DFT results

Pt12InSb3 (platinum indium antimonide) [Fmm2, no. 42] by r²SCAN => unit cell volume (64 atoms) 1077 Å³, volume per atom 16.83 Å³
Cs2CrP2 (cesium chromium phosphide) [P4_2/m, no. 84] by r2SCAN+rVV10 => unit cell volume 329.4 Å³, number of atoms in the cell 10
CaCl2 (calcium chloride) [Fm-3m, no. 225] by r²SCAN => unit cell volume (12 atoms) 301.0 Å³
NbCo2Si2 (niobium cobalt silicide) [I4/mmm, no. 139] by SevenNet-0 (machine-learned potential) => unit cell volume (10 atoms) 129.6 Å³